Calculated properties

InB5Al2N8 (I-4m2, #119) by PET-OMat-S (machine-learned potential) -> unit cell volume 265.2 Å³, number of atoms in the cell 32